First-principles data

beryllium calcium oxide BeCa2O3 (space group Imm2, #44) by HISS => calculated Eg 4.91 eV
Cr-Fe-Ni compound Cr2FeNi (space group Pmmm, #47) by r2SCAN => average Bader charge of Cr 0.39 e, average Bader charge of Fe -0.03 e, average Bader charge of Ni -0.74 e
Hg2P3Cl (space group C2/c, #15), H_i center by r2SCAN with HSE06 band edges => (1-/1+) transition level above the valence band 1.48 eV, (1-/1+) transition level below the conduction band 0.26 eV
C4H10N8NiS2 (space group C2/c, #15) by r2SCAN+rVV10 shifted to the HSE06 gap => long-wavelength limit of the optical refractive index n∞ 1.87, clamped-ion dielectric permittivity ε(∞) 3.52, refractive index at 589 nm 1.92, birefringence in the long-wavelength limit 0.430, refractive-index anisotropy at 589 nm 0.472, Abbe number 29
Li3Tl3MgCl8 (space group R-3m) by r2SCAN+rVV10 => E_hull 51 meV per atom, cohesive energy per atom 3.36 eV/atom, theoretical density 4.37 g/cm^3, ΔEf with SOC -1.705 eV/atom
Ca3Bi2Te6 (space group R-3m) by r2SCAN+rVV10 shifted to the HSE06 gap => ordinary refractive index at 589 nm 4.76, refractive index along the c axis at 589 nm 4.05
calcium fluoride Ca3F7 (space group C2/m, #12) by r2SCAN => E_hull 70 meV per atom, cohesive energy per atom 5.00 eV/atom, theoretical density 3.30 g/cm^3
PbPtF6 (space group R-3m), (10-10) surface, ending in F over 2 F and PbPt, from the bulk band edges by HSE06 => E_vac − E_CBM 5.70 eV
Pd-In-Bi compound Pd2InBi (space group P4/mmm, #123) by r2SCAN => ρλ product along the least favorable axis 12.5 ×10⁻¹⁶ Ω m²
rubidium bromide RbBr3 (space group R-3m, #166) by PBEsol => calculated smallest direct gap 2.438 eV
TbAsSe (space group Pnma), at 600 K by r2SCAN => median group speed of heat-carrying modes in the direction of best heat conduction 1.6 km/s, median τ of heat-carrying phonons along the κ_max direction 4.4 ps
4H-SnS2, at 300 K by r2SCAN+rVV10 => median mean free path of heat-carrying phonons 62 nm, median group velocity vg of the heat carriers 3.0 km/s, τ_median of heat-conducting phonons 16 ps
TiSiO4 (space group F-43m, #216), Al_Ti center by r2SCAN with HSE06 band edges (remark: further charges may be stable) => FWHM at 300 K of the luminescence from electron capture by a centre of charge 0 0.81 eV
Ac2SiCl2 (space group P-3m1, #164), (0001)-oriented surface by r2SCAN+rVV10 => surface semi-local DFT ionization potential (IP) 4.35 eV, surface electron affinity (semilocal DFT) 3.56 eV
Ga0.367Al0.633N (space group P63mc, #186), random mixed crystal by r2SCAN => mean atomic volume 10.8 Å^3/atom
titanium vanadium oxide TiV2O4 (space group Fd-3m, #227), (311)-oriented surface, outermost layer 4 O, subsurface Ti, 3 V, Ti, 4 O and V and, on the other side, outermost layer V, subsurface 4 O by r2SCAN+U => surface energy averaged over both terminations 1.61 J/m², filled surface-state position with respect to the VB maximum 0.13 eV, depth of empty surface states below the conduction band minimum 0.59 eV, average of the principal surface stresses (mean of both faces, tension positive) 0.2 N/m
barium silver tin selenide BaAg2SnSe4 (space group Ama2, #40) by r2SCAN+rVV10 => stiffness coefficient c11 78.3 GPa, stiffness coefficient c12 27.9 GPa, stiffness coefficient c13 34.8 GPa, stiffness coefficient c22 52.9 GPa, stiffness coefficient c23 20.4 GPa, stiffness coefficient c33 70.2 GPa
barium manganese platinum oxide Ba3Mn2PtO9 (space group R-3m, #166) by r2SCAN + spin-orbit coupling => Mn orbital moment for magnetization along the c axis -0.003 μ_B
Ti2Mo2CN (space group Imm2, #44) by PBEsol => lowest optical-branch frequency at the BZ center (negative for an imaginary mode) 140.1 cm⁻¹
sodium calcium iridium oxide NaCa3IrO6 (space group R-3c, #167) by r2SCAN => E_hull 0.0 meV per atom, cohesive energy per atom 5.21 eV/atom, theoretical density 5.23 g/cm^3, ΔEf with SOC -2.357 eV/atom, atomisation energy per atom including spin-orbit effects 5.15 eV/atom
ZrTe (space group P-6m2) by r2SCAN (remark: only rough, in a semimetal) => principal plasma energy ratio ħω_p,mid/ħω_p,max 0.79
gadolinium gallium oxide Gd3Ga5O12 (space group Ia-3d, #230) by r2SCAN+rVV10 => G_iso 87.2 GPa, polycrystalline elastic modulus E 225 GPa, Poisson's ratio (polycrystalline average) 0.290, elastic tensor component C11 291 GPa, elastic tensor component C12 122 GPa, elastic tensor component C13 122 GPa; vs expt.: shear modulus = 88.41 GPa (garnet, single crystal, 293 K, Hill average of single-crystal constants, adiabatic, ultrasonic pulse), Young's modulus = 225 GPa (garnet, single crystal), Poisson's ratio = 0.281 (garnet, 298 K, Hill average of single-crystal stiffnesses), C11 = 285.9 GPa (garnet, single crystal, 293 K, sample labelled [110]), C12 = 116 GPa (garnet)
single-layer gallium selenide contacted by rhodium(111) by r2SCAN+rVV10 => Wad (unrelaxed) 1.25 J/m², out-of-plane spacing between the 2D layer and the electrode 2.28 Å, contact work function 5.18 eV, shift of the vacuum level caused by the 2D overlayer -0.753 eV
barium iridium fluoride BaIrF6 (space group R-3m, #166), -1.5% biaxial strain in the (11-20) plane by SevenNet-l3i5 (machine-learned potential) => E_strain 1.987 meV per atom, mean in-plane normal stress in the tension-positive convention -1.446 GPa
zinc-blende BAs, interstitial vanadium diffusion, +1 charge state, unpaired electrons: 2 by RPA+ on r2SCAN's orbitals (remark: this method missed its lab check) => activation energy for 3D migration 2.62 eV
Heusler Co2FeGa by revTPSS => spin moment at the Co site 1.21 μ_B, spin moment at the Fe site 2.77 μ_B
gallium aluminum nitride Ga2Al3N5 (space group Imm2, #44), +4.5% shear strain between [001] and [100] by r2SCAN => harmonic mean of the directional hole effective masses 0.627 m_e, E_strain 12.33 meV per atom, shear stress 8.095 GPa
Zr-Co compound Zr2Co17 (space group P63/mmc, #194), (0001)-oriented surface, slab: large by r2SCAN => O adsorption energy (r2SCAN) -1.731 eV
Fd-3m ScNi2(111) on P63mc CdBr2(0001) [4H polytype], fit 2 by r2SCAN+rVV10 => shortest interfacial contact distance 2.75 Å, dipole-induced potential shift at the interface -1.40 eV
Ti-Ag compound Ti2Ag3 (space group C2/m, #12) by HSE06 => mean atomic volume 17.5 Å^3/atom
cristobalite-type BAsO4 (space group I-4, #82), N_O center by r2SCAN with HSE06 band edges (remark: further charges may be stable) => full width at half maximum of the emission band at 300 K for hole capture at charge -1 0.80 eV
Ta-Nb-V-Ru compound TaNbVRu (space group F-43m, #216) by r2SCAN => magnetic moment 0.19 μB/atom